Computed values

We ran PBEsol+DMFT on rhombohedral NiIr$_{2}$Ba in R3m and found that its Sommerfeld coefficient γ is 1.972 mJ/(mol K²). We ran PBEsol+DMFT on tetragonal Co$_{4}$VHf$_{3}$ in P4/mmm and found that its Sommerfeld coefficient γ is 42.448 mJ/(mol K²). When monoclinic V$_{2}$CuS$_{6}$ in C2/m is calculated with PBEsol+DMFT, the Sommerfeld coefficient γ is 8.334 mJ/(mol K²). When CaCoSb2 in P4/nmm (at 8 GPa) is calculated with PBEsol+DMFT, the Sommerfeld coefficient γ is 13.496 mJ/(mol K²). We ran PBEsol+DMFT on tetragonal Ga$_{2}$Co$_{4}$TaMg in P4/mmm ([110] axis strained uniaxially by +1.5%) and found that its Sommerfeld coefficient γ is 29.768 mJ/(mol K²). When tetragonal Ag$_{2}$Cu$_{2}$Rh$_{3}$ in I4/mmm is calculated with PBEsol+DMFT, the Sommerfeld coefficient γ is 20.811 mJ/(mol K²). We ran PBEsol+DMFT on hexagonal CuNiBa$_{2}$As$_{2}$ in P-6m2 and found that its Sommerfeld coefficient γ is 7.650 mJ/(mol K²). When Rh2AgZn3 in P4/mmm is calculated with PBEsol+DMFT, the Sommerfeld coefficient γ is 3.462 mJ/(mol K²). We ran PBEsol+DMFT on rhombohedral bismuth nickelate (BiNiO$_{3}$) in R3c ([0001] axis strained uniaxially by +2%) and found that its Sommerfeld coefficient γ is 11.525 mJ/(mol K²). We ran PBEsol+DMFT on trigonal AgCo in P3m1 and found that its Sommerfeld coefficient γ is 28.04 mJ/(mol K²). When trigonal ZrV$_{3}$S$_{5}$Te$_{3}$ in P3m1 is calculated with PBEsol+DMFT, the Sommerfeld coefficient γ is 91.01 mJ/(mol K²). When trigonal Cu$_{2}$Pt$_{2}$Co in P-3m1 ([0001] axis strained uniaxially by -1.2%) is calculated with PBEsol+DMFT, the Sommerfeld coefficient γ is 71.75 mJ/(mol K²). We ran PBEsol+DMFT on cubic NbZrBa$_{2}$O$_{6}$ in Fm-3m and found that its Sommerfeld coefficient γ is 9.00 mJ/(mol K²). We ran PBEsol+DMFT on monoclinic Al$_{4}$Co$_{6}$Rh$_{5}$Ag in Cm and found that its Sommerfeld coefficient γ is 242.1 mJ/(mol K²). When tetragonal TiTa$_{2}$ in I4/mmm is calculated with PBEsol+DMFT, the Sommerfeld coefficient γ is 15.636 mJ/(mol K²). When the (110) surface of Sc3RuPt2 in P4/mmm (4.6 Å film) is calculated with PBEsol+DMFT, the Sommerfeld coefficient γ is 7.764 mJ/(mol K²). We ran PBEsol+DMFT on hexagonal niobium disulfide (NbS$_{2}$) in P-6m2 and found that its Sommerfeld coefficient γ is 7.821 mJ/(mol K²). Experimentally, NbS2 (phase not stated) has a Sommerfeld coefficient of 10.71 mJ/(mol K²). We ran PBEsol+DMFT on distorted 1T-niobium ditelluride (NbTe2) and found that its Sommerfeld coefficient γ is 3.174 mJ/(mol K²). Measurements on NbTe2 (C2/m) find a Sommerfeld coefficient of 3 mJ/(mol K²). We ran PBEsol+DMFT on orthorhombic FeCr$_{2}$ in Cmcm and found that its Sommerfeld coefficient γ is 24.567 mJ/(mol K²). We ran PBEsol+DMFT on hexagonal MoTiS$_{2}$Te$_{2}$ in P-6m2 and found that its Sommerfeld coefficient γ is 11.100 mJ/(mol K²). We ran PBEsol+DMFT on ZrCoZn5 in P4/mmm and found that its Sommerfeld coefficient γ is 13.797 mJ/(mol K²). We ran PBEsol+DMFT on W2VSe4Te2 in P3m1 (-1% biaxial strain in the (0001) plane) and found that its Sommerfeld coefficient γ is 28.863 mJ/(mol K²). We ran PBEsol+DMFT on cubic RuCr$_{2}$ in Fd-3m and found that its Sommerfeld coefficient γ is 6.375 mJ/(mol K²). We ran PBEsol+DMFT on Ti2NbCu6Al3 in P4/mmm (-1.5% biaxial strain in the (001) plane) and found that its Sommerfeld coefficient γ is 26.58 mJ/(mol K²). When hexagonal Al$_{5}$Cr in P6$_{3}$22 is calculated with PBEsol+DMFT, the Sommerfeld coefficient γ is 4.500 mJ/(mol K²). When orthorhombic Co$_{5}$Cu in Cmmm is calculated with PBEsol+DMFT, the Sommerfeld coefficient γ is 117.30 mJ/(mol K²). We ran PBEsol+DMFT on tetragonal Ga$_{6}$CoBa in P4/mmm and found that its Sommerfeld coefficient γ is 11.232 mJ/(mol K²). We ran PBEsol+DMFT on cubic SnOsNbLi(110) surface in F-43m (6.7 Å thick film) and found that its Sommerfeld coefficient γ is 9.296 mJ/(mol K²). We ran PBEsol+DMFT on hexagonal GaTi$_{2}$N in P6$_{3}$/mmc and found that its Sommerfeld coefficient γ is 5.204 mJ/(mol K²). When L12 NiPt$_{3}$ is calculated with PBEsol+DMFT, the Sommerfeld coefficient γ is 26.136 mJ/(mol K²). We ran PBEsol+DMFT on TiAuAg in I4mm and found that its Sommerfeld coefficient γ is 8.409 mJ/(mol K²). We ran PBEsol+DMFT on gamma′-Co$_{3}$Ti (biaxial ε$_{∥}$ = +1.5%, (110) plane) and found that its Sommerfeld coefficient γ is 24.168 mJ/(mol K²).